MACE-MPA-0 (machine-learned potential) run on GeSiCSn (space group Pmn21) finished: conventional cell volume = 150.1 Å³, number of formula units Z = 2
r²SCAN run on Ti15MoN17Br15 (space group P4mm) finished: conventional cell volume (Z = 1) = 1038 Å³, volume per atom = 21.62 Å³
r²SCAN run on Ca2MnOsO6 (space group P21/m) finished: conventional cell volume (Z = 2) = 226.4 Å³, volume per atom = 11.32 Å³
HISS run on W3C2 (space group Cmcm) finished: conventional cell volume = 223.3 Å³, number of formula units Z = 4
r²SCAN run on gadolinium disilicate (space group Pnma) finished: conventional cell volume = 582.1 Å³, number of formula units Z = 4
GGA-PBEsol run on LaLuAu2O6 (space group R32) finished: conventional cell volume (hexagonal axes, Z = 3) = 392.3 Å³
GGA-PBEsol run on BaSbP2 (space group C2/m) finished: conventional cell volume = 423.7 Å³, number of atoms in the cell = 16, volume per atom = 26.48 Å³
r²SCAN run on LaTiPt2Ge2 (space group P-3m1) finished: conventional cell volume (6 atoms) = 115.1 Å³
GGA-PBE run on GaIn3O6 (space group Cm) finished: conventional cell volume (20 atoms) = 265.4 Å³, volume per atom = 13.27 Å³
r²SCAN+U run on CoMoF5 (space group I-4) finished: conventional cell volume (14 atoms) = 199.6 Å³, volume per atom = 14.26 Å³
GGA-PBEsol run on ScSbTi4O11 (space group Cm) finished: conventional cell volume = 404.6 Å³, number of formula units Z = 2
HSEsol run on Zr4I5Br3 (space group Pm) finished: conventional cell volume = 361.3 Å³, number of formula units Z = 1
r²SCAN+U run on raspite-type lead tungsten oxide finished: conventional cell volume (Z = 4) = 363.8 Å³
vdW-DF3-opt2 run on AlGaBi2O8 (space group Immm) finished: conventional cell volume = 282.1 Å³, number of atoms in the cell = 24, volume per atom = 11.76 Å³
GGA-PBEsol run on Rb3TlTa2S2Br10 (space group Pmm2) finished: conventional cell volume = 553.3 Å³, number of formula units Z = 1
r²SCAN+rVV10 run on KRb2Cu3P2 (space group R-3m) finished: conventional cell volume (hexagonal axes) = 588.4 Å³, number of formula units Z = 3